First-principles data

## Cs₃CeNd₂S₆ (cesium cerium neodymium sulfide) (C2/m)
r2SCAN+rVV10 results
electron effective mass: 0.56 mₑ

## Na₄TlF₅ (sodium thallium fluoride) (C2/m)
r2SCAN results
electron effective mass: 0.63 mₑ

## CdSiF6 (R-3)
PBEsol results
electron effective mass: 0.59 mₑ

## CaSrSc4O8 (P-31m)
SCAN+rVV10 results
electron effective mass: 0.47 mₑ

## CsPb₂NpCl₈ (cesium lead neptunium chloride) (P1̄)
r2SCAN+rVV10 results
electron effective mass: 0.93 mₑ

## Rb3K5H8 (R-3m)
r2SCAN results
electron effective mass: 0.55 mₑ

## Sr2CaTe3 (P-3m1)
HLE17 results
electron effective mass: 0.45 mₑ

## CsZnP (cesium zinc phosphide) (P6̄m2), ε_[11̄00] = -2.4%, uniaxial
PBEsol+D3(BJ) results
electron effective mass: 0.33 mₑ